Computed values

1. Zn6RuCa2 [P-3m1]: r²SCAN density of states at the Fermi level 0.38 per eV per atom
2. Pd5Ti6Ge [Cmmm]: r²SCAN density of states at the Fermi level 0.74 per eV per atom
3. Sn2Zr6C [Fm-3m]: r²SCAN density of states at the Fermi level 0.35 per eV per atom
4. Rh7Y3P2 [Cmmm]: r²SCAN density of states at the Fermi level 0.53 per eV per atom
5. In3Au4Ba2Ge [P-4m2]: r²SCAN density of states at the Fermi level 0.55 per eV per atom
6. rock-salt lutetium bismuthide: r2SCAN+rVV10 density of states at the Fermi level 0.11 per eV per atom
7. Au7Ca2Ge [P-4m2]: r²SCAN density of states at the Fermi level 0.31 per eV per atom
8. Zn2Fe3V2 [Cmmm]: r²SCAN density of states at the Fermi level 0.52 per eV per atom
9. MnNi2Te3 [C2/m]: r²SCAN density of states at the Fermi level 0.66 per eV per atom
10. Ba3Rh2Sn4 [C2/m]: r²SCAN density of states at the Fermi level 0.54 per eV per atom
11. Y3SbS2 [P-3m1]: r²SCAN density of states at the Fermi level 0.34 per eV per atom
12. Zn4Au3CuLa2 [P-4m2]: r²SCAN density of states at the Fermi level 0.74 per eV per atom
13. Al3Mn4Ta2C3 [C2/c]: r²SCAN density of states at the Fermi level 0.41 per eV per atom
14. Ga3Zn4NiSr2 [P-4m2]: r²SCAN density of states at the Fermi level 0.39 per eV per atom
15. BaSb2 [P21/m]: r2SCAN+rVV10 density of states at the Fermi level 0.080 per eV per atom
16. Al4Ag6Y [P-6m2]: r²SCAN density of states at the Fermi level 0.34 per eV per atom
17. GaZn2Au4Sr2 [I4/mmm]: r²SCAN density of states at the Fermi level 0.36 per eV per atom
18. NbTiZrHf [P4mm]: r²SCAN density of states at the Fermi level 1.26 per eV per atom
19. LaNiPtAl2 [P4/nmm]: r²SCAN density of states at the Fermi level 0.71 per eV per atom
20. Zr4Sb3 [I-43d]: r²SCAN density of states at the Fermi level 0.72 per eV per atom
21. La2Pt4Si3Sb [P-4m2]: r²SCAN density of states at the Fermi level 0.52 per eV per atom
22. Ce2SeCl2 [R-3m]: r2SCAN+rVV10 density of states at the Fermi level 0.67 per eV per atom
23. Sr5Si3F [I4/mcm]: r²SCAN density of states at the Fermi level 0.43 per eV per atom
24. ZnAu6Cu5 [Immm]: r²SCAN density of states at the Fermi level 0.28 per eV per atom
25. Au7Al5 [C2/m]: r²SCAN density of states at the Fermi level 0.28 per eV per atom
26. SrHfZr2N4 [R3m]: r²SCAN density of states at the Fermi level 0.21 per eV per atom
27. TaCoIrZn [F-43m]: r²SCAN density of states at the Fermi level 0.31 per eV per atom
28. InSr2SbP [P21/m]: r2SCAN+rVV10 density of states at the Fermi level 0.41 per eV per atom
29. In2YEu [P4/mmm]: r²SCAN density of states at the Fermi level 0.72 per eV per atom
30. In3Ni2Ti3 [P-62m]: r²SCAN density of states at the Fermi level 0.65 per eV per atom
31. Ag7Pd3 [C2/m]: r²SCAN density of states at the Fermi level 0.25 per eV per atom
32. CdSr [Pm-3m]: r²SCAN density of states at the Fermi level 0.69 per eV per atom